compound  space group  system  functional  remark  γ<sub>surf</sub> [J/m^2]
Ti<sub>3</sub>VC<sub>4</sub>  #65  (201) surface plane  r2SCAN meta-GGA  -  1.6
BaAgInP<sub>2</sub>  #12  (100) surface plane, film thickness 12.9 Å  vdW-DF-C09  doubtful: it includes the strain energy of another functional's geometry  0.6
Y<sub>4</sub>Pd<sub>2</sub>InGe<sub>4</sub>  #12  (001) surface plane  r2SCAN meta-GGA  -  1.3
strontium bromide  #62  (201) surface plane  r2SCAN meta-GGA  -  0.2
NaTlS<sub>3</sub>  #8  (010) surface plane  r2SCAN+rVV10  -  0.4
Ag<sub>2</sub>CdSnTe<sub>4</sub>  #121  (211) surface plane  r2SCAN meta-GGA  -  0.3
K<sub>3</sub>NaAg<sub>4</sub>(NO<sub>3</sub>)<sub>4</sub>F<sub>4</sub>  #1  (1-10) surface plane  r2SCAN meta-GGA  perhaps lowered by a distortion  0.3
Ta<sub>2</sub>VFe  #225  (110) surface plane, film thickness 8.7 Å  HISS  doubtful: it includes the strain energy of another functional's geometry  2.9
Sc2CuGa8  P4/mmm  (112) surface  r2SCAN meta-GGA  -  0.9
Na<sub>7</sub>Mg<sub>8</sub>CdOF<sub>23</sub>  #1  (010) surface plane  r2SCAN+rVV10  -  0.8
LaMg<sub>2</sub>Al<sub>9</sub>  #166  (01-12) surface plane, outermost layer 3 Al, subsurface Mg  r2SCAN meta-GGA  -  0.9
RbAgPS<sub>3</sub>  #2  (01-1) surface plane  r2SCAN meta-GGA  -  0.1
scandium niobate  #12  (100) surface plane, film thickness 12.3 Å  r2SCAN+D3(BJ)  -  1.2
C2H7GdO8S  P-1  (01-1) surface, ending in H (out of HO) over H (out of GdC2H2O2), O, O, H, H, H, GdC2HO2 (out of GdC2H2O2), O (out of HO) and O  r2SCAN+rVV10  -  0.5
ZnBe<sub>2</sub>Te<sub>3</sub>  #44  (312) surface plane  r2SCAN meta-GGA  -  0.4
Ti<sub>3</sub>O<sub>4</sub>F  #63  (021) surface plane  DFT (PBEsol)  -  0.7
epsilon-dititanium nitride  #136  (310) surface plane  r2SCAN meta-GGA  -  2.6
MgZnO<sub>2</sub>  #156  (11-20) surface plane, outermost layer MgZnO<sub>2</sub>, subsurface MgZnO<sub>2</sub>  r2SCAN meta-GGA  -  1.3
LaSiSb  #63  (101) surface plane  r2SCAN meta-GGA  -  0.8
ZrTaN<sub>3</sub>  #161  (01-15) surface plane  r2SCAN meta-GGA  -  1.8
orthorhombic Sr<sub>2</sub>ScGaO<sub>5</sub>  -  (100) surface plane  r2SCAN meta-GGA  perhaps lowered by a distortion  1.3
PaFeAl  C2/m  (310) surface, no spin  r2SCAN meta-GGA  -  1.6
Cu2AlBSe4  I-4  (100) surface, 5.4 Å film  HISS+SOC  doubtful: it includes the strain energy of another functional's geometry  0.8
LaRu<sub>2</sub>Al<sub>2</sub>B  #123  (001) surface plane, outermost layer a half-occupied layer of La, subsurface Al  r2SCAN meta-GGA  -  1.5